crystal	space group	case	method	remark	result
HfZr2C2	R-3m, no. 166	-	r2SCAN meta-GGA	-	ρ 8.29 g/cm^3; decomposition energy (negative if stable) 25 meV/atom; crystal binding energy relative to isolated atoms 7.48 eV per atom; electronic DOS g(EF) 0.46 per eV per atom
TbGaO3	Pnma	-	HSE06 hybrid DFT	4f levels left out	calculated direct gap Eg^dir 5.79 eV; bandgap calculated with spin–orbit coupling (SOC) 5.77 eV
Pd7Ga2Sn	I4/mmm	-	r2SCAN meta-GGA	-	K0 154 GPa
PbRu2S6	P-31m, no. 162	at 4 GPa	r2SCAN meta-GGA	-	atomic volume 18 Å3/atom
C7H6Cl2N4	P21/c, no. 14	O atom occupying a Cl lattice site, site 4e at 0.39 0.1 0.78	r²SCAN+rVV10 with HSE06 band edges	-	zero-phonon line (ZPL) for hole capture at q = -1 1.96 eV; lattice relaxation energy for hole capture by the -1 charge state 0.29 eV; average phonon energy for hole capture in charge state -1 115 meV; classical NMP hole-capture barrier (initial charge state -1) 2.44 eV; free-to-bound emission peak (radiative hole capture, initial q = -1) 1.67 eV; emission bandwidth at 300 K for hole capture by a center of charge -1 0.43 eV
SrAgF4	I4/mcm, no. 140	-	r2SCAN meta-GGA	-	elastic stiffness constant C11 92.2 GPa; elastic stiffness constant C12 49.6 GPa; elastic stiffness constant C13 52.1 GPa; elastic stiffness constant C33 118 GPa; elastic stiffness constant C44 27.4 GPa; elastic stiffness constant C66 30.6 GPa
CdSbO2F	P21/m, no. 11	-	r²SCAN+rVV10	-	calculated energy gap 2.5 eV
pyrochlore Pt2In2O7	-	holes	r²SCAN+SOC	-	thermopower S with 1e+18 carriers/cm³ at 900 K 795 μV K⁻¹; thermopower S with 1e+19 carriers/cm³ at 900 K 596 μV K⁻¹; thermopower S with 1e+20 carriers/cm³ at 900 K 400 μV K⁻¹; thermopower S with 1e+21 carriers/cm³ at 900 K 215 μV K⁻¹